Simulation summary

Al2CrN3 in C2/m, No. 12 / PBE0 / unit cell volume 101.4 Å³ / number of atoms in the cell 12
indium monosulfide in R-3m, No. 166 / r2SCAN+D3(BJ) / unit cell volume (hexagonal axes, 12 atoms) 317.9 Å³
In3GaP4 in Pm / DFT-r2SCAN / unit cell volume 194.5 Å³ / number of formula units Z 1
TaCo3 in Pmmn, No. 59 / r2SCAN+rVV10 / unit cell volume (Z = 2) 96.83 Å³
vacancy-ordered double perovskite cesium hexachlorotitanate / DFT-PBE / unit cell volume 1188 Å³ / number of atoms in the cell 36 / volume per atom 32.99 Å³
TaIrCo2 in P4/mmm / DFT-PBE / unit cell volume 52.65 Å³ / number of formula units Z 1
HfTi2Au9 in P-3m1, No. 164 / DFT-r2SCAN / unit cell volume 214.6 Å³ / number of atoms in the cell 12
InGaTeSe in P2/m / SevenNet-l3i5 (machine-learned potential) / unit cell volume 324.7 Å³ / number of formula units Z 3
MgCdSn2P4 in I-4, No. 82 / DFT-r2SCAN / unit cell volume 403.4 Å³ / number of atoms in the cell 16
InGa4P5 in I-4m2, No. 119 / DFT-HSE06 / unit cell volume 426.5 Å³ / number of formula units Z 2
V4O9 in Pnma, No. 62 / DFT-HSE06 (remark: doubtful: the cell isn't fully relaxed) / unit cell volume (52 atoms) 619.0 Å³
TiVInC in P63mc / DFT-PBEsol / unit cell volume 110.4 Å³ / number of atoms in the cell 8
In2AlBi3 in Cm / DFT-PBEsol / unit cell volume (12 atoms) 334.4 Å³
ordered Sn0.1875Ge0.5625Si0.25 in P3m1, No. 156 / PET-OMat-S (machine-learned potential) / unit cell volume (16 atoms) 402.2 Å³ / volume per atom 25.14 Å³
Sn2Ge2TeSe3 in Pm, No. 6 / rev-vdW-DF2 / unit cell volume 212.1 Å³ / number of formula units Z 1
MgAl2 in P-3m1, No. 164 / DFT-PBEsol / unit cell volume 54.27 Å³ / number of atoms in the cell 3
RaRu2Sb2 in I4/mmm / r2SCAN+rVV10 / unit cell volume 253.1 Å³ / number of formula units Z 2
Ga5P2As2Sb in R3m / PET-OMAD-S (machine-learned potential) / unit cell volume (hexagonal axes) 680.5 Å³ / number of formula units Z 3
silver in Fm-3m, No. 225 / DFT-PBE / unit cell volume 70.77 Å³ / number of atoms in the cell 4
Co2Pd3Ni3Ge8 in Pm, No. 6 / SevenNet-0 (machine-learned potential) / unit cell volume 233.0 Å³ / number of formula units Z 1 / volume per atom 14.56 Å³
InGa2Sb3 in Imm2 / DFT-PBE / unit cell volume (12 atoms) 385.0 Å³
Ni8RhIr2 in C2/m, No. 12 / DFT-r2SCAN / unit cell volume (Z = 2) 257.2 Å³
GaAlNP in P3m1, No. 156 / optB88-vdW / unit cell volume 125.6 Å³ / number of formula units Z 2 / volume per atom 15.69 Å³
MgCuPBr in Pmm2 / DFT-PBE / unit cell volume 96.77 Å³ / number of atoms in the cell 4
rubidium calcium carbonate fluoride in P-6m2, No. 187 / DFT-r2SCAN / unit cell volume 104.6 Å³ / number of atoms in the cell 7
sulfur dioxide in P4_2/mnm, No. 136 / vdW-DF2 / unit cell volume 70.68 Å³ / number of atoms in the cell 6
Cd4HgTe5 in I-4m2, No. 119 / DFT-PBEsol / unit cell volume 684.9 Å³ / number of formula units Z 2 / volume per atom 34.24 Å³
Ga2Al4P3As3 in P-4m2 / SOGGA / unit cell volume (Z = 1) 256.5 Å³
K2NaP in P6_3/mmc, No. 194 / SevenNet-0 (machine-learned potential) / unit cell volume 249.9 Å³ / number of formula units Z 2 / volume per atom 31.24 Å³
Cs2KBiBr6 in I4/m, No. 87 / r2SCAN+rVV10 / unit cell volume (Z = 2) 794.4 Å³
Zr4MoCo in I422, No. 97 / PET-OMat-S (machine-learned potential) / unit cell volume (Z = 2) 239.0 Å³ / volume per atom 19.91 Å³
KSc4Zr6C9F2 in R-3m, No. 166 / r2SCAN+rVV10 / unit cell volume (hexagonal axes, Z = 3) 879.8 Å³